DFT results

crystal & space group & case & theory & remark & result \\
\hline
ordered ZrSb0.5As0.5 & No. 160 & - & r2SCAN meta-GGA & - & Fermi-level DOS projected onto Zr 4d orbitals (per eV per Zr atom) 0.19; Fermi-level DOS projected onto Sb 5s orbitals (per eV per Sb atom) 0.001; Fermi-level DOS projected onto Sb 5p orbitals (per eV per Sb atom) 0.014; Fermi-level DOS projected onto As 4s orbitals (per eV per As atom) 0.00; Fermi-level DOS projected onto As 4p orbitals (per eV per As atom) 0.007 \\
FeGe6Se3Te4 & R3m & - & r²SCAN+rVV10 & - & density of states within about 0.4 eV of the Fermi energy 0.246 states/eV per atom; spin polarization near EF -44.40 %; max. atomic spin moment ms 3.323 Bohr magnetons \\
CoF2(100) [P4_2/mnm]/GaAs(110) [F-43m] & - & - & r²SCAN+rVV10 & - & work of separation (WoS) 0.80 J/m2; shortest film–substrate distance 1.91 Å; dipole potential step across the interface 0.06 eV \\
YTl2BiS4 & P2/m & - & DFT (PBEsol) & - & effective mass of electrons 0.23 m₀ \\
Mn2CrTaO6 & R3 & - & r²SCAN+U & - & compression modulus 200 GPa \\
VNiAs & No. 189 & - & DFT-LDA & doubtful: the average over energy may be far from the value at the Fermi level itself, and can even change the other way & density of states within about 0.2 eV of the Fermi energy 1.050 states/eV per atom \\
Cu3GeTe4 & I-42m & - & r²SCAN+rVV10 & - & compression modulus 61 GPa \\
BaYCuTe2S & Cmcm & holes & r²SCAN + spin-orbit coupling & The undoped crystal's own electrons and holes change the coefficient by 10 μV/K or more up to 10¹⁹ per cm³ at 900 K, and the second set's often at heavier doping and lower temperature too. Those values hang on the gap, and on giving electrons and holes the same relaxation time. r2SCAN usually makes a gap too narrow. HSE06 gives these bands a gap of 1.06 eV & thermoelectric power at 900 K and a carrier density of 1e+18 cm⁻³ 181 μV K⁻¹; thermoelectric power at 900 K and a carrier density of 1e+19 cm⁻³ 416 μV K⁻¹; thermoelectric power at 900 K and a carrier density of 1e+20 cm⁻³ 244 μV K⁻¹; thermoelectric power at 900 K and a carrier density of 1e+21 cm⁻³ 106 μV K⁻¹ \\
rock-salt manganese mononitride & - & (210)-oriented surface, terminated by a half layer of MnN over MnN & r2SCAN meta-GGA & - & work function 3.93 eV \\
La4NiFe3O12 & P-1 & - & HSE06 hybrid DFT & - & computed spin-resolved band gap (one channel) 3.07 eV \\
Li4Ca2ThAs4 & Immm & - & r²SCAN shifted to the HSE06 gap & - & computed E_onset − Eg 0.40 eV; photon energy at which the direct absorption coefficient reaches 10 μm⁻¹ 2.10 eV; optical absorption coefficient for vertical transitions at a wavelength of 589 nm 10 per μm; photovoltaic efficiency limit of a 0.5 μm film from direct optical transitions 14.1 % \\
Si (silicon) & - & carbon–sulfur complex (CSi–SSi) & r2SCAN meta-GGA & - & transition level ε(0/1+) measured from the VBM 0.20 eV \\
Cs2AgHgF6 & No. 139 & - & r2SCAN meta-GGA & - & magnetization M 0.00 μB/atom \\
BaSnS2 & No. 14 & p-type transport & r²SCAN + spin-orbit coupling & - & thermoelectric power at 900 K and a carrier density of 1e+18 cm⁻³ 673 μV K⁻¹; thermoelectric power at 900 K and a carrier density of 1e+19 cm⁻³ 475 μV K⁻¹; thermoelectric power at 900 K and a carrier density of 1e+20 cm⁻³ 283 μV K⁻¹; thermoelectric power at 900 K and a carrier density of 1e+21 cm⁻³ 114 μV K⁻¹ \\
MnHfSb2O8 & No. 65 & (130)-oriented surface, terminated by a half layer of Sb over 2 O & r²SCAN+U & - & shift of the outer Sb atoms toward the vacuum, relative to the slab midplane -0.32 Å \\
V2CN & No. 38 & - & PET-OMat-S (machine-learned potential) & - & compression modulus 269 GPa \\